Simulation summary

With r²SCAN, we obtain for a-Zr0.5N0.31Al0.19 (remark: a learned potential made the glass) a resistivity ρ at 300 K (Kubo-Greenwood) of 287 μΩ·cm.

With r²SCAN, we obtain for amorphous W58Ta37Y5 (remark: a learned potential made the glass; some cells are partly ordered) a resistivity ρ at 300 K (Kubo-Greenwood) of 148 μΩ·cm.

With r²SCAN, we obtain for amorphous nickel-zirconium alloy (50 at.% Ni and 50 at.% Zr) (remark: a learned potential made the glass) a resistivity ρ at 300 K (Kubo-Greenwood) of 170 μΩ·cm.